Computed values

We ran DFT (PBEsol) on NiRhCo (P3m1) (remark: doubtful) and found that its unit-cell volume (Z = 1) is 34.98 Å³.
When NaYbAu2 (Cmcm) is calculated with DFT (PBE), the unit-cell volume is 374.1 Å³, the number of atoms in the cell is 16 and the volume per atom is 23.38 Å³.
We ran r2SCAN meta-GGA on Ca2MgPAs (Cmc2_1) and found that its unit-cell volume (Z = 4) is 490.1 Å³.
We ran optB88-vdW on antiperovskite Ba3SnO (Pm-3m) and found that its unit-cell volume is 165.8 Å³ and its number of formula units Z is 1.
When Sc4Hf9S24 (C2/m) is calculated with r²SCAN+rVV10, the unit-cell volume is 1671 Å³, the number of formula units Z is 2 and the volume per atom is 22.58 Å³.
We ran rev-vdW-DF2 on ScInNb2S4Se4 (Cm) and found that its unit-cell volume (Z = 2) is 550.7 Å³ and its volume per atom is 22.95 Å³.
When K2BaTa2O7 (I4/mmm) is calculated with r2SCAN meta-GGA, the unit-cell volume is 353.4 Å³ and the number of atoms in the cell is 24.
When VW (Cmmm) is calculated with SCAN, the unit-cell volume is 57.66 Å³ and the number of atoms in the cell is 4.
When La2ScHfAs4 (P2/m) is calculated with r2SCAN meta-GGA, the unit-cell volume (Z = 1) is 194.9 Å³ and the volume per atom is 24.36 Å³.
We ran rev-vdW-DF2 on SnAs2CSe5 (P3m1) and found that its unit-cell volume is 193.8 Å³ and its number of formula units Z is 1.
When Gd2Ni3GeSi (P2_1/c) is calculated with PBE+U, the unit-cell volume (Z = 4) is 497.3 Å³.
We ran DFT (PBE) on Mg2Rh5GeB2 (P4/mbm) and found that its unit-cell volume is 258.8 Å³, its number of atoms in the cell is 20 and its volume per atom is 12.94 Å³.
We ran DFT-LDA on ZrVN2 (R-3m) and found that its unit-cell volume (hexagonal axes, Z = 3) is 118.7 Å³.
We ran DFT (PBEsol) on In2GaP3 (Imm2) and found that its unit-cell volume (Z = 2) is 282.1 Å³.
We ran DFT (PBEsol) on LiYS2 (P-3m1) and found that its unit-cell volume (Z = 1) is 79.83 Å³.
We ran DFT (PBEsol) on Ba2ZrSnO6 (P4/mmm) and found that its unit-cell volume is 143.3 Å³ and its number of formula units Z is 1.